- HfVAl2 (space group P4/mmm): DFT (r2SCAN) Neel temperature 627 K, mean field temperature 744 K, magnon bandwidth 354 meV, fastest magnon speed 130 km/s
- Nb6FePt (space group Pm-3): DFT (r2SCAN) Neel temperature 365 K, mean field temperature 475 K, magnon bandwidth 100 meV
- Tl2ReCl5F (space group I4mm): r²SCAN+rVV10 Neel temperature 13 K, mean field temperature 33 K, Curie Weiss temperature -78 K, magnon bandwidth 9.6 meV, fastest magnon speed 7.1 km/s
- BaRu(BO3)2 (space group R-3c): DFT (r2SCAN) Neel temperature 44 K, mean field temperature 67 K, Curie Weiss temperature 59 K, magnon bandwidth 25 meV, fastest magnon speed 2.3 km/s, slowest magnon speed 0.88 km/s